Computed values

Q: What does DFT-r2SCAN give for tetragonal Zr5Ni intermetallic in P4/mmm?
A: The reflectance at a wavelength of 450 nm is 53 %, the reflectance at a wavelength of 550 nm is 58 %, the reflectance at a wavelength of 633 nm is 60 % and the reflectance at a wavelength of 650 nm is 61 %.